Computed values

Task: estimate the r2SCAN+rVV10 result for Cu<sub>2</sub>CdGeTe<sub>2</sub>Se<sub>2</sub> (space group C2).
Answer: volume of the unit cell (Z = 2) 406.7 Å³

Q: What does PBE give for ZrTaC<sub>2</sub> (space group P4/mmm)?
A: The unit-cell volume is 48.01 Å³ and the number of atoms in the cell is 4.

Q: What does HSE12s give for Ag<sub>5</sub>ZnAs (space group P4/mmm)?
A: The cell volume (7 atoms) is 132.1 Å³.

Q: What does PBE give for La<sub>2</sub>RhZn (space group P4/mmm)?
A: The unit cell volume is 99.76 Å³, the number of formula units Z is 1 and the volume per atom is 24.94 Å³.

Q: What does vdW-DF-C09 give for La<sub>2</sub>Rh (space group R-3m)?
A: The cell volume (hexagonal axes, 9 atoms) is 263.0 Å³.

Task: estimate the MS2 result for LaPt2Ni (space group P4/mmm).
Answer: unit cell volume (4 atoms) 68.36 Å³

Task: estimate the PBE result for NiTi<sub>2</sub> (space group Fm-3m).
Answer: cell volume (12 atoms) 200.0 Å³ and volume per atom 16.67 Å³

Q: What does PBEsol give for CoRh<sub>4</sub> (space group I4/m)?
A: The volume of the conventional unit cell (Z = 2) is 129.7 Å³ and the volume per atom is 12.97 Å³.

Task: estimate the r²SCAN result for YScTl<sub>2</sub>Te<sub>4</sub> (space group P2/m).
Answer: conventional cell volume 267.8 Å³, number of formula units Z 1 and volume per atom 33.48 Å³

Q: What does optPBE-vdW give for HfZrPtSe6 (space group P3m1)?
A: The unit-cell volume is 227.9 Å³ and the number of atoms in the cell is 9.

Q: What does optB88-vdW give for hcp columbium?
A: The unit cell volume (2 atoms) is 37.57 Å³.

Q: What does r²SCAN give for Pd<sub>4</sub>Pt<sub>4</sub>Sn (space group I4/mmm)?
A: The volume of the unit cell is 278.5 Å³ and the number of atoms in the cell is 18.

Task: estimate the r²SCAN result for Ir<sub>3</sub>Se<sub>2</sub>Te<sub>4</sub> (space group C2/m).
Answer: unit cell volume 407.0 Å³ and number of atoms in the cell 18

Q: What does HSE06 give for Mg2Cd2SeTe3 (space group Amm2)?
A: The unit cell volume is 522.6 Å³ and the number of formula units Z is 2.

Task: estimate the HISS result for BaAl<sub>2</sub>Ga<sub>2</sub>O<sub>7</sub> (space group P6<sub>3</sub>/m).
Answer: unit cell volume 288.9 Å³, number of atoms in the cell 24 and volume per atom 12.04 Å³

Q: What does PBEsol give for CsBaH<sub>3</sub> (space group Pm-3m)?
A: The conventional cell volume (5 atoms) is 134.5 Å³ and the volume per atom is 26.90 Å³.

Task: estimate the rVV10 result for HfSbS<sub>4</sub> (space group C2/m).
Answer: unit cell volume (Z = 2) 284.9 Å³

Q: What does PET-OMAD-S (machine-learned potential) give for θ-Al2O3 (space group C2/m)?
A: The cell volume (Z = 4) is 188.7 Å³.

Q: What does r²SCAN give for pseudobrookite-type Sc<sub>2</sub>TiO<sub>5</sub>?
A: The volume of the conventional unit cell is 402.6 Å³ and the number of formula units Z is 4.

Task: estimate the r2SCAN+rVV10 result for Rb2Ni3Se4 (space group Fmmm).
Answer: volume of the conventional unit cell (36 atoms) 864.0 Å³ and volume per atom 24.00 Å³

Task: estimate the rev-vdW-DF2 result for 2H-tungsten(IV) selenide.
Answer: cell volume V 123.8 Å³, number of atoms in the cell 6 and volume per atom 20.63 Å³

Task: estimate the r²SCAN result for Ba<sub>3</sub>GaTiN<sub>4</sub> (space group C2/c).
Answer: cell volume V (Z = 8) 1452 Å³ and volume per atom 20.17 Å³

Q: What does r2SCAN+rVV10 give for Cs<sub>3</sub>CuCd<sub>2</sub>Br<sub>9</sub> (space group P-3m1)?
A: The volume of the unit cell (Z = 1) is 468.9 Å³.

Q: What does PBEsol give for α-MnSe (space group Fm-3m) (remark: not the ground state)?
A: The cell volume is 143.4 Å³ and the number of formula units Z is 4.

Task: estimate the SevenNet-l3i5 (machine-learned potential) result for GaAlS3 (space group R-3).
Answer: volume of the conventional unit cell (hexagonal axes, 30 atoms) 543.1 Å³

Q: What does PBEsol give for GaAlN2 (space group R3m)?
A: The cell volume V (hexagonal axes) is 131.2 Å³ and the number of formula units Z is 3.

Q: What does PET-OMAD-S (machine-learned potential) give for NbW<sub>3</sub>Mo<sub>8</sub> (space group Cmmm)?
A: The unit cell volume (Z = 2) is 374.2 Å³ and the volume per atom is 15.59 Å³.

Task: estimate the r²SCAN result for CdHgZn<sub>6</sub>TeSe<sub>7</sub> (space group Cm).
Answer: unit cell volume 800.1 Å³, number of atoms in the cell 32 and volume per atom 25.00 Å³

Q: What does r2SCAN+rVV10 give for SnSb<sub>2</sub>Se<sub>3</sub>S (space group Pnma)?
A: The unit cell volume is 765.5 Å³ and the number of formula units Z is 4.

Q: What does HSE06 give for Nb<sub>2</sub>Rh<sub>2</sub>AlSb (space group I-42d)?
A: The cell volume (Z = 4) is 441.4 Å³ and the volume per atom is 18.39 Å³.

Q: What does PET-OMAD-S+D3(BJ) (machine-learned potential) give for akimotoite (MgSiO3) (space group R-3)?
A: The cell volume V (hexagonal axes) is 260.6 Å³, the number of atoms in the cell is 30 and the volume per atom is 8.685 Å³.

Task: estimate the BEEF-vdW result for Ti<sub>3</sub>W<sub>2</sub> (space group R-3m).
Answer: unit cell volume (hexagonal axes) 247.4 Å³ and number of formula units Z 3